Q: What does r²SCAN, with polar phonons by Feynman's polaron give for scheelite-type ZnCaF4?
A: The Fröhlich polaron mass for electrons is 2.471 m0.

Task: estimate the r²SCAN, with polar phonons by Feynman's polaron result for rocksalt rubidium fluoride in Fm-3m, no. 225.
Answer: Fröhlich polaron mass for electrons 1.500 m0

Task: estimate the r²SCAN+rVV10, with polar phonons by Feynman's polaron result for Cd2LiSbI2 in I-4m2, no. 119.
Answer: Fröhlich polaron mass for electrons 0.197 m0